First-principles data

HSE run on triclinic ReTe2Cl12 (P-1) finished: net magnetization = 0.20 μB/atom
DFT-LDA run on tetragonal Co2AgCu intermetallic (I4/mmm), (100) surface, 8.9 Å slab finished: largest local spin magnetic moment μ_spin = 1.820 Bohr magnetons
r2SCAN+U+rVV10 run on monoclinic KTiSn2Cl8 (potassium titanium tin chloride) (P2/m) finished: average volume per atom = 28.4 Å³/atom
r2SCAN+rVV10 run on monoclinic C11H11N3O6S (Cc) finished: electron effective mass mn* (density of states) = 12 mₑ, 300 K effective density of conduction-band states NC = 1e+21 cm^-3, ΔE to next CB = 0.00 eV, effective hole mass for density of states calculations = 20 mₑ, effective DOS Nv (T = 300 K) = 2.3e+21 cm^-3, VB1–VB2 splitting = 0.00 eV
r²SCAN run on rock-salt zirconium(III) nitride (Fm-3m), +0.8% equibiaxial strain in (110) finished: D_calc = 7.173 g cm⁻³, average nearest-neighbor distance = 2.296 Å, shortest N–neighbor distance in the first coordination shell = 2.296 Å, longest N–X distance (X = first-shell neighbor) = 2.311 Å, strain perpendicular to the (110) plane = -0.584 %; vs observed: unstrained ZrN (Fm-3m): density 7.32 g/cm³ (theoretical density)
r2SCAN+U run on monoclinic Ba2Ni3O8 (barium nickel oxide) (C2/m), 600 K finished: cubic-to-harmonic force ratio in percent at classical thermal displacements = 20, percentage of the inverse lifetime of heat-carrying phonons due to four-phonon collisions = 6, tunnelling contribution as a percentage of thermal conductivity = 8
HSE06 + SOC run on interface of ZnS with ZnSTe (Te fraction 0.5) grown on ZnS0.75Te0.25(001) finished: electron barrier from ZnS into ZnS0.5Te0.5 = 0.183 eV, hole barrier from ZnS into ZnS0.5Te0.5 = -1.30 eV, theoretical Eg(ZnS) = 3.12 eV, theoretical Eg(ZnS0.5Te0.5) = 2.01 eV
PBE0-1/3 run on SSe2 (P41212) finished: theoretical bandgap = 2.31 eV
HSE06+BSE run on trigonal germanium disulphide (GeS2) (P3121), -1.5% equibiaxial strain in (0001) finished: exciton binding energy (lowest direct state) = 0.334 eV, E_opt (first bright exciton) = 2.770 eV, BSE refractive index at 589 nm = 2.813; vs observed: unstrained GeS2 (amorphous): refractive index 2.2 (at 589 nm)
r²SCAN run on Ba3GaSn3 (C2/m) finished: plasma frequency ωp = 1.23 eV, root-mean-square Fermi velocity = 2.52 ×10⁵ m/s, resistivity–mean free path product (ρλ) = 91.5 ×10⁻¹⁶ Ω m², smallest principal plasma frequency = 0.71 eV, maximum Drude plasma frequency = 1.67 eV, resistivity × MFP along the best axis = 58.1 ×10⁻¹⁶ Ω m²
r2SCAN+U+rVV10 run on trigonal Tl3AgMn2Cl9 (thallium silver manganese chloride) (P-3m1) finished: local magnetic moment on Ag = -0.19 Bohr magnetons, local magnetic moment on Mn = 4.27 Bohr magnetons
HSE06 + SOC run on LiNbWO6 (P-421m), electrons finished: maximum PF/τ at 300 K = 34 ×10¹⁰ W/(m K² s), maximum PF/τ at 600 K = 54 ×10¹⁰ W/(m K² s), maximum PF/τ at 900 K = 61 ×10¹⁰ W/(m K² s)
r2SCAN+rVV10 run on tetragonal TaWN (tantalum tungsten nitride) (P4/nmm) finished: bulk modulus B0 = 347 GPa
r²SCAN run on tetragonal Y4CoIn3 intermetallic (P4/mmm) finished: unscreened Drude plasma energy = 3.50 eV, lowest bare plasma energy over all polarisations = 1.81 eV, energy of the lowest plasmon mode = 12.40 eV, percentage of solar radiation absorbed by an opaque slab = 45 %, VLT (10 nm film) = 23 %, hyperbolic window width = 0.00 eV
r²SCAN run on orthorhombic Lu3RuO7 (lutetium ruthenium oxide) (Amm2), 300 K finished: lattice thermal conductivity κL = 3.1 W/(m K), isotopically pure κph = 3.1 W/(m K), lattice thermal conductivity at a grain size of 100 nm = 2.3 W/(m K), phonon thermal diffusivity = 1.2 mm²/s, isochoric volumetric heat capacity = 2.67 MJ/(m³ K), heat-capacity-weighted anharmonic linewidth-to-frequency ratio in percent = 3.3
r2SCAN+rVV10 with HSE06 band edges run on ZnTe (F-43m), Ta on Zn's site finished: ZPL position for hole capture by a center of charge 0 = 1.65 eV, reorganisation energy λ for hole capture by a centre of charge 0 = 0.23 eV, average phonon energy for hole capture in charge state 0 = 16 meV, S (Huang–Rhys, lower bound) for h⁺ capture at q = 0 = 14.7, classical barrier for nonradiative hole capture in charge state 0 = 2.12 eV, free-to-bound emission peak (radiative hole capture, initial q = 0) = 1.41 eV